| Formula | Symmetry | Theory | Result |
|---|---|---|---|
| rhombohedral InPdSe₂ | R3̄m, no. 166 | r2SCAN | volume of the unit cell (hexagonal axes) 250.6 Å³; number of formula units Z 3 |
| rhombohedral AlO₆Sc₃ | R3̄, no. 148 | r2SCAN | volume of the unit cell (hexagonal axes, 60 atoms) 658.8 Å³; volume per atom 10.98 Å³ |
| monoclinic Ba₂O₂₂Ti₁₃ | P2₁, no. 4 | r2SCAN+U | volume of the unit cell (74 atoms) 856.2 Å³; volume per atom 11.57 Å³ |
| tetragonal BaFNaSe | P4/nmm, no. 129 | PET-MAD-S 1.6 (machine-learned potential) | volume of the unit cell 195.0 Å³; number of formula units Z 2 |
| orthorhombic KTe₃YZn | Cmcm, no. 63 | r2SCAN+rVV10 | volume of the unit cell 777.8 Å³; number of atoms in the cell 24; volume per atom 32.41 Å³ |
| tetragonal CaGa₃Pt | I4mm, no. 107 | r2SCAN | volume of the unit cell 193.0 Å³; number of atoms in the cell 10; volume per atom 19.30 Å³ |
| trigonal AlIn₅O₄ | P3̄m1, no. 164 | r2SCAN | volume of the unit cell 330.2 Å³; number of formula units Z 2 |
| SrCu(SeO4)2 | P-1 | r2SCAN | volume of the unit cell (Z = 1) 154.7 Å³ |
| tetragonal B₃HfO₁₆SiTa₃ | P4̄m2, no. 115 | r2SCAN | volume of the unit cell 223.7 Å³; number of atoms in the cell 24 |
| FeSi-type GeRu | - | r2SCAN | volume of the unit cell 114.5 Å³; number of formula units Z 4 |
| NiBi | Fm-3m | MACE-MPA-0 (machine-learned potential) | volume of the unit cell (8 atoms) 163.6 Å³ |
| hexagonal B₈MgTa₃ | P6/mmm, no. 191 | HISS+SOC | volume of the unit cell (12 atoms) 109.3 Å³; volume per atom 9.109 Å³ |
| hexagonal InLuZn | P6̄2m, no. 189 | HSE06 | volume of the unit cell (Z = 3) 194.6 Å³ |
| cubic Co₄Cr₃O₁₂Y | Im3̄, no. 204 | PBE+U | volume of the unit cell 379.6 Å³; number of atoms in the cell 40 |
| rhombohedral CHf₂Zn | R3̄m, no. 166 | PET-MAD-S 1.6 (machine-learned potential) | volume of the unit cell (hexagonal axes) 192.4 Å³; number of formula units Z 3; volume per atom 16.03 Å³ |
| cubic cesium auride | Fm3̄m, no. 225 | PET-OMAD-S (machine-learned potential) | volume of the unit cell (8 atoms) 353.9 Å³ |